Calculated properties

- MgNi2Al [P4/mmm]: r2SCAN meta-GGA unit cell volume (4 atoms) 50.92 Å³
- BaSrZr2O6 [Cmmm]: SevenNet-l3i5+D3(BJ) (machine-learned potential) cell volume V (20 atoms) 294.2 Å³, volume per atom 14.71 Å³
- Cs2Ti9Pb5Bi6 intermetallic [R-3m]: r2SCAN+rVV10 volume of the conventional unit cell (hexagonal axes, Z = 3) 1779 Å³
- LiGe2As3 [Cmc21]: r2SCAN meta-GGA cell volume V 556.1 Å³, number of atoms in the cell 24
- HfWGeSi3 [P4mm]: DFT (PBEsol) conventional cell volume 89.22 Å³, number of atoms in the cell 6, volume per atom 14.87 Å³
- SrZn2SiAs [I4mm]: optB88-vdW unit cell volume (10 atoms) 208.4 Å³
- Bi4Te2S [C2/m]: rev-vdW-DF2 unit cell volume 455.7 Å³, number of atoms in the cell 14
- LuTa2O5N [C2]: DFT (PBE) cell volume 438.1 Å³, number of formula units Z 4